Task: estimate the MACE-MPA-0+D3(BJ) (machine-learned potential) result for alpha-gallia.
Answer: unit cell volume (hexagonal axes, 30 atoms) 293.6 Å³

Task: estimate the PET-OMat-S (machine-learned potential) result for anti-rutile dititanium nitride.
Answer: unit cell volume 74.66 Å³ and number of formula units Z 2

Q: What does MACE-MPA-0+D3(BJ) (machine-learned potential) give for N (elemental nitrogen) (#20)?
A: The cell volume V (8 atoms) is 185.8 Å³ and the volume per atom is 23.23 Å³.

Q: What does PBE+D3(BJ) give for VPtS4 (P2/m)?
A: The cell volume V is 104.1 Å³ and the number of formula units Z is 1.